Calculated properties

With r2SCAN+rVV10, we obtain for monoclinic SrSb₂S₄ in P2₁/c a net moment m per formula unit of 0.00 μB.

With r2SCAN+rVV10, we obtain for orthorhombic HfMn₂Se₄ in Pbam a total magnetic moment of 0.00 μB/formula unit.

With DFT (r2SCAN), we obtain for hexagonal Co₃Ge₂Si in P-6 a magnetic moment of 0.00 μB/formula unit.

With DFT (r2SCAN), we obtain for gamma-CuBr in F-43m a magnetic moment per formula unit of 0.00 μB.

With optB88-vdW, we obtain for AlVSe4 in P2/m a magnetic moment of 0.35 μB per formula unit.

With DFT (r2SCAN), we obtain for SrMo2O7 in C2 a total spin moment of 0.00 μB/formula unit.

Calculations on orthorhombic Pt₄IrCo₃ in Pmma with DFT (r2SCAN) yield a total spin moment of 8.12 μB per formula unit.

Calculations on EuTiO3Cl in C2/m with DFT (r2SCAN) yield a magnetic moment per formula unit of 6.0 μB.

Calculations on CuAg5 in C2/m with DFT (r2SCAN) yield a net magnetic moment of 0.00 μB per formula unit.

With DFT (r2SCAN), we obtain for orthorhombic Ga₂Sr₂O₅ in Pbca a net moment per formula unit of 0.00 μB.

Calculations on Sr8Fe3Ga4CrP4O12 in P-42m with DFT (r2SCAN) (remark: the magnetic order is undecided) yield a magnetic moment per formula unit of 0.00 μB.

Calculations on orthorhombic Ni₃Pt₃Pd₂ in Pmmm with DFT-PBE yield a net moment of 3.32 μB/formula unit.

With DFT (r2SCAN), we obtain for cubic InAgTi in F-43m a net moment per formula unit of 0.00 μB.

Calculations on triclinic Sn₂Be₁₅Ge₁₅N₃₂ in P1 with r2SCANh yield a net magnetic moment of 0.00 μB/formula unit.

With LDA+SOC, we obtain for cubic Ru₃Ge in Fm-3m (remark: another spin order may be lower) a total spin moment per formula unit of 0.88 μB.

Calculations on Mg6Ta2CdC in P-3m1 with DFT-PBEsol yield a magnetic moment per formula unit of 0.00 μB.

With r2SCAN+rVV10, we obtain for MgPdIn3 in C2/m a magnetic moment of 0.00 μB/formula unit.

With DFT (r2SCAN), we obtain for Mg6HgO8 in Fm-3m a magnetic moment of 0.00 μB/formula unit.

With r2SCAN+rVV10, we obtain for KNbSe2 in Cm a net moment per formula unit of 0.00 μB.

Calculations on Rb2Pb2Ti2O7 in P-3m1 with DFT (r2SCAN) yield a total magnetic moment per formula unit of 0.00 μB.

Calculations on trigonal MoLi₂F₆ in P312 with DFT (r2SCAN) (remark: another spin order may be lower) yield a total magnetic moment of 2.00 μB per formula unit.

With DFT (r2SCAN), we obtain for monoclinic BeY₂Ca₂N₄ in C2/m a magnetic moment per formula unit of 0.00 μB.

Calculations on tetragonal Ga₄Zn₁₁HgS₁₆Cl₄ in P-4 with r2SCAN+rVV10 yield a magnetic moment per formula unit of 0.00 μB.

Calculations on LuFeBr in P-3m1 with r2SCAN+rVV10 yield a magnetic moment of 1.15 μB/formula unit.